DFT results

Ba4Nb9O18Ti (P4/mmm) | r²SCAN | volume of the conventional unit cell (32 atoms) 423.7 Å³
MoNiTi4 (P4/mmm) | HSE | volume of the conventional unit cell 91.37 Å³ | number of formula units Z 1 | volume per atom 15.23 Å³
AlGa3P2Sb2 (P3m1) | r²SCAN | volume of the conventional unit cell 195.4 Å³ | number of formula units Z 1
Bi2ClCuS3 (Cm) | vdW-DF3-opt2 | volume of the conventional unit cell (Z = 2) 352.8 Å³